{"formula": "tetrasodium uranyl tricarbonate", "sg": "Cc, No. 9", "xc": "r2SCAN", "E_CB2 − E_CB1 [eV]": 0.00, "valence-band hole effective mass [mₑ]": 49, "valence-band density-of-states effective mass [mₑ]": 27, "valence-band effective DOS at 300 K [per cm³]": 3.6e+21, "energy offset between the first and second valence bands [eV]": 0.00}